First-principles data

PET-MAD-S 1.6 (machine-learned potential) predicts that V5Pt in No. 65 has a formation energy of -0.26 eV per atom.
DFT-HSE06 gives the Ca6ZnGa(1 0 0) surface in No. 139 (film thickness 10.5 Å) (remark: doubtful: it includes the strain energy of another functional's geometry) a surface energy of 0.54 J/m².
DFT-r2SCAN gives MgTiN2 in No. 62 a highest polar longitudinal frequency of 825 cm-1.
r2SCAN+rVV10 predicts that the K2CuCl5(2 1 3) surface in No. 107 (remark: may be polar) has a surface energy of 0.23 J/m².
HSE06 + spin-orbit coupling predicts that stannite-type copper cadmium tin sulfide has a undoped conductivity over relaxation time (a, 600 K) of 0.00012 ×10¹⁸ per Ω m s, a undoped conductivity over relaxation time (a, 900 K) of 0.0078 ×10¹⁸ per Ω m s, a undoped conductivity over relaxation time (c, 600 K) of 0.00014 ×10¹⁸ per Ω m s and a undoped conductivity over relaxation time (c, 900 K) of 0.0087 ×10¹⁸ per Ω m s.
r2SCAN+rVV10 predicts that α-Co2Si(001) on orthorhombic WP2(021) has a work of separation of 3.39 J/m², a shortest distance across of 2.08 Å and a contact potential of -0.601 eV.
r2SCAN+rVV10 gives RbNa2YCl6 in No. 146 a formation energy of -2.40 eV per atom.
DFT-HSE06 predicts that Y2Rh2Si in No. 15 has a calculated band gap of 0.00 eV.
r2SCAN+rVV10 predicts that AlSiS in R-3m has a net magnetic moment of 0.00 μB per atom.
DFT-r2SCAN gives Ti2NbC3 in No. 62 a states at the Fermi level of 0.25 per eV per atom.
r2SCAN+rVV10 with HSE06 band edges predicts that a native Se interstitial in SrIn2Se4 in No. 70 (remark: further charges may be stable) has a transition level above valence band (+2/0) of 0.70 eV, a transition level below conduction band (+2/0) of 1.85 eV, a transition level above valence band (0/-2) of 1.69 eV and a transition level below conduction band (0/-2) of 0.86 eV.
r2SCAN+rVV10 gives La3Sb in No. 221 an interband ε2 (3 eV) of 9.6 and an interband ε2 (5 eV) of 7.5.
DFT-HSE06 predicts that CsCuC2 in No. 131 has a calculated smallest direct gap of 3.005 eV.
DFT-r2SCAN predicts that YScGa4 in Immm has an interband ε2 (3 eV) of 15 and an interband ε2 (5 eV) of 9.7.
DFT-r2SCAN gives Ba3PbCl4F4 in P4mm an energy above hull of 9 meV/atom, a cohesive energy of 4.70 eV/atom, a density of 5.12 g/cm³ and a formation energy with spin-orbit coupling of -3.197 eV/atom.
r2SCAN + spin-orbit coupling gives CsRb2AlAs2 in Ibam a valence spin splitting of 0.00 meV, a valence spin splitting coefficient α of 0.00 eV Å, a conduction spin splitting of 0.00 meV and a conduction spin splitting coefficient α of 0.00 eV Å.
r2SCAN+D3 gives cubic barium zirconate in No. 221 (remark: the highest of several) a LO phonon at Γ of 701 cm⁻¹.
DFT-r2SCAN predicts that ZrTi4S8 in No. 166 has a shear modulus of 52.4 GPa, a Young's modulus of 128 GPa, a Poisson ratio of 0.22, a density of 3.65 g/cm³, a hydrostatic bulk modulus of 75.5 GPa and a universal anisotropy index of 0.44.
DFT-r2SCAN gives Cu2FeSnS4 in I-42m a field gradient Vzz (Sn) of 1.19 ×10²¹ V/m², a field gradient's asymmetry (Sn) of 0.11, a field gradient Vzz (S) of 10.5 ×10²¹ V/m², a field gradient's asymmetry (S) of 0.00, a quadrupole coupling size (S) of 17.6 MHz and a highest NQR line (S) of 8.82 MHz.
DFT-r2SCAN gives Y3Pt2Ge4 in No. 12 an elastic constant (C46) of -7.4 GPa.
DFT-HSE06 gives electron carriers in Pr2Ti2O5S2 in No. 139 a Seebeck coefficient at 900 K (doping 1e+18 per cm³) of -667 μV/K, a Seebeck coefficient at 900 K (doping 1e+19 per cm³) of -469 μV/K, a Seebeck coefficient at 900 K (doping 1e+20 per cm³) of -271 μV/K and a Seebeck coefficient at 900 K (doping 1e+21 per cm³) of -91 μV/K.
r2SCAN+rVV10 predicts that PbSeCl in C2/m has a field gradient Vzz (Pb) of 12.4 ×10²¹ V/m², a field gradient's asymmetry (Pb) of 0.43, a field gradient Vzz (Se) of 48.0 ×10²¹ V/m², a field gradient's asymmetry (Se) of 0.06, a field gradient Vzz (Cl) of 3.60 ×10²¹ V/m² and a field gradient's asymmetry (Cl) of 0.70.
DFT-r2SCAN predicts that zircon-type scandium arsenate has a volume of 11.5 Å³ per atom.
HSE06 + spin-orbit coupling gives InGa2As3 in No. 9 a undoped conductivity over relaxation time (best conducting, 600 K) of 0.00043 ×10¹⁸ per Ω m s, a undoped conductivity over relaxation time (best conducting, 900 K) of 0.015 ×10¹⁸ per Ω m s, a undoped conductivity over relaxation time (second, 600 K) of 0.00042 ×10¹⁸ per Ω m s, a undoped conductivity over relaxation time (second, 900 K) of 0.015 ×10¹⁸ per Ω m s, a undoped conductivity over relaxation time (third, 600 K) of 0.00042 ×10¹⁸ per Ω m s and a undoped conductivity over relaxation time (third, 900 K) of 0.015 ×10¹⁸ per Ω m s.